DFT results

1. MgGeO3 [P2_1/m], temperature: 600 K: r²SCAN+rVV10 cubic forces at classical thermal displacements percent of harmonic 21, four phonon percent of heat carrying phonons scattering 12, tunnelling percent of conductivity 6